Calculations on InGaAl2SbAs3 (Cm) with MACE-MPA-0 (machine-learned potential) yield a unit cell volume of 338.1 Å³ and a number of atoms in the cell of 16. With PET-OMat-S (machine-learned potential), we obtain for intermetallic ReNi2Pd2Cu3 (P4mm, #99) a unit cell volume of 102.8 Å³ and a number of formula units Z of 1. Calculations on ordered TiSe0.25Te1.75 (Pm, #6) with r2SCAN+rVV10 yield a unit cell volume of 330.9 Å³ and a number of atoms in the cell of 12. With DFT (r2SCAN), we obtain for ZnO (P3m1) a unit cell volume of 141.6 Å³ and a number of atoms in the cell of 12. With DFT (r2SCAN), we obtain for intermetallic Ru3Ga2Al (Cmmm, #65) a unit cell volume of 160.8 Å³ and a number of atoms in the cell of 12. With PET-OMAD-S (machine-learned potential), we obtain for CsInO2 (cesium indium oxide) (R-3m, #166) a unit cell volume (hexagonal axes) of 199.8 Å³ and a number of atoms in the cell of 12. With PBE+D3(BJ), we obtain for TaPtTe4 (P2/m) a unit cell volume (Z = 1) of 156.0 Å³. With hybrid DFT (HSE06), we obtain for SrAg2GeS3Se (P1, #1) a unit cell volume (Z = 1) of 189.2 Å³ and a volume per atom of 23.64 Å³. Calculations on Cu2PdO3 (copper palladium oxide) (C2/c, #15) with r2SCAN+U yield a unit cell volume (Z = 4) of 272.4 Å³. With SG4, we obtain for ZnCdHg3S2Te3 (Pm) a unit cell volume of 583.5 Å³ and a number of atoms in the cell of 20. With hybrid DFT (HSE06), we obtain for ordered Sn0.3Si0.7 (R3m, #160) a unit cell volume (hexagonal axes) of 724.4 Å³ and a number of atoms in the cell of 30. Calculations on ordered Ga0.5In0.5Sb (P3m1, #156) with MS2 yield a unit cell volume (4 atoms) of 125.4 Å³.